Calculated properties

crystal	space group	functional	calculated Eg^dir − Eg (DD-RSH-CAM) [eV]
Zn2In2O5	R3m	DD-RSH-CAM with spin-orbit coupling	0.11